Zr2Nb5Pb [P4/mmm]; r2SCAN; logarithmic average phonon frequency ω_log in r2SCAN: 11.5 meV; clean-limit London penetration depth (r2SCAN): 55 nm; clean-limit coherence length (r2SCAN): 32 nm; r2SCAN superconducting gap anisotropy on the Fermi surface: 54 %; r2SCAN-calculated λ × mean-squared phonon energy: 243 meV²; depairing current density Jd of the defect-free crystal: 104 MA/cm²